First-principles data

Calculations on C15H11Cl2NO4 (space group P-1) with r²SCAN+rVV10 yield a volume of the unit cell (66 atoms) of 708.8 Å³ and a volume per atom of 10.74 Å³.
With r²SCAN+rVV10, we obtain for orthorhombic La2Si3B (space group Imm2, #44) a unit cell volume of 233.3 Å³ and a number of formula units Z of 2.